Computed values

r2SCAN predicts that BaHBrCl (Pm) (ε_biax = -0.5% in the (001) plane) has a min. optical phonon freq. at Γ (imag. as negative) of 46.47 1/cm, an orientationally averaged electronic relative permittivity εr,∞ of 2.995 and a static refractive index n(0) averaged over directions of 1.731.
r2SCAN predicts that the Zr₅Al₄ (10-11) surface (P6₃/mcm) (terminated by half a plane of ZrAl, with Zr beneath) has a surface energy per unit area of 1.90 J/m2.
r2SCAN gives silver chromium disulfide (AgCrS₂) (P6₃/mmc) a principal component of the electric field gradient at the silver site of -21.1 ×10²¹ V/m², a (Vxx − Vyy)/Vzz at the Ag site of 0.00, a principal component of the electric field gradient at the chromium site of 1.23 ×10²¹ V/m², a (Vxx − Vyy)/Vzz at the Cr site of 0.00, an absolute value of the nuclear quadrupole coupling constant of chromium of 4.47 MHz and a highest-frequency Cr NQR line of 2.24 MHz.
r2SCAN predicts that YHf₄N₆ (Cmcm) has an unscreened free-carrier plasma energy ħω_p of 3.01 eV, a minimum Drude plasma frequency over polarization directions of 1.57 eV, an energy of the lowest plasmon mode of 1.57 eV, an interband absorption onset energy of 0.58 eV, a width of the transparency window above the plasmon of 0.17 eV and a solar absorptance at zero transmittance of 65 %.
r2SCAN gives Ba₂CuAu₄Ga₃ (P-4m2) an ωp of 4.34 eV, a r.m.s. Fermi speed of 5.41 ×10⁵ m/s, a λ × ρ0 of 15.5 ×10⁻¹⁶ Ω m², a smallest principal plasma frequency of 3.54 eV, a maximum Drude plasma frequency of 4.69 eV and a ρ0λ along the best axis of 13.0 ×10⁻¹⁶ Ω m².
r2SCAN+rVV10 predicts that C₁₇H₂₀O₃ (P-1) has an occupation n_2p per C atom of 2.8, a centre of gravity of the occupied C 2p states with respect to the top of the valence band of -4.18 eV, an occupation n_1s per H atom of 0.7, a centre of gravity of the occupied H 1s states with respect to the top of the valence band of -4.73 eV, an occupation n_2p per O atom of 4.4 and a centre of gravity of the occupied O 2p states with respect to the top of the valence band of -3.51 eV.
r2SCAN gives the IrNiCuAl (110) surface (F-43m) (6.2 Å thick layer) (remark: doubtful: the cell's symmetry or starting geometry may have kept it from a lower structure) a surface energy per unit area of 2.13 J/m2.
r2SCAN+rVV10 predicts that the (103) surface of Cu2BeGeTe4 (I-4) (ending in Te over Cu, Te and Ge, from the bulk band edges) has a CBM depth below vacuum of 4.98 eV.
r2SCAN gives Er₂Mo₃Si₄ (P2₁/c) a shortest Si–Si distance of 2.50 Å, a distance between the nearest molybdenum and silicon atoms of 2.52 Å and a distance between the nearest erbium and silicon atoms of 2.78 Å.
PBEsol gives ZnIn₄As₄Se (R3m) a modulus of rigidity (Hill average) of 25.65 GPa, an aggregate Young's modulus Y (VRH) of 66.72 GPa, a C11 of 95.49 GPa, a C12 of 39.64 GPa, a C13 of 32.53 GPa and a C33 of 102.2 GPa.
HSE06 predicts that Sr₂Zn₃CdO₆ (C2) (in the Ba₂Zn₃CdO₆ lattice) has a min. optical phonon freq. at Γ (imag. as negative) of -80.03 1/cm.
r2SCAN+U gives TlMnZrF7 (Cmcm) an average electron effective mass of 1.60 m0.
r2SCAN+rVV10 gives Ta(110) on top of SnO₂(100) a smallest cross-interface atomic separation of 1.96 Å and an interface dipole Δ of -0.90 eV.
r2SCAN predicts that InAl₂P₃ (Cc) has a frequency of the most intense IR-active phonon of 425 1/cm, an intensity of the strongest infrared line of 499 km/mol, an infrared intensity sum of 2856 km/mol and a wavenumber of the highest-lying longitudinal polar phonon of 478 1/cm.
r2SCAN gives Mn₄Rh₂AlGe (I4mm) a V/N of 14.0 Å³/atom.
r2SCAN predicts that CeRu₄B₄ (I4₁/acd) has an absolute value of the nuclear quadrupole coupling constant of boron of 0.403 MHz and a highest-frequency B NQR line of 0.214 MHz.
r2SCAN gives Mn₅Fe₂ (C2/c) an electronic DOS at the Fermi energy of 0.54 per eV per atom.
r2SCAN+U predicts that Sr₃Mn₂O₆ (R-3c) (at a temperature of 600 K) has a lattice contribution to the thermal conductivity parallel to a of 2.6 W/mK, a κL,b of 2.6 W/mK and a lattice thermal conductivity along the c axis of 3.8 W/mK.
r2SCAN gives Sc4CoPd3 (P4/mmm) an ωp of 4.66 eV, a r.m.s. Fermi speed of 5.21 ×10⁵ m/s, a λ × ρ0 of 13.0 ×10⁻¹⁶ Ω m², a smallest principal plasma frequency of 2.25 eV, a maximum Drude plasma frequency of 5.48 eV and a ρ0λ along the best axis of 9.88 ×10⁻¹⁶ Ω m².
r2SCAN+U gives the (011) surface plane of nickel selenate (NiSeO₄) (Cmcm) a surface energy per unit area of 0.63 J/m2.
r2SCAN predicts that RuNi3Al4 (P4/mmm) has a near-Fermi-level density of states (DOS, window half-width ≈ 0.2 eV) of 0.343 states/eV per atom.
r2SCAN gives Ca2MnAs2 (Cmc21) a mean force-constant self-term for Ca of 75 N/m, a mean force-constant self-term for Mn of 99 N/m and a mean force-constant self-term for As of 104 N/m.
r2SCAN gives YAu₂Zn₉ (I4₁/amd) a Re εr at 633 nm wavelength of -8.0 and an ε″(633 nm) of 30.
r2SCAN gives Sr₄Ti₃IrO₁₂ (P4/m) an average electron effective mass of 4.40 m0.